DFT results

r2SCAN predicts that SrLu2S4 in Pnma has a unit cell volume (28 atoms) of 656.6 Å³.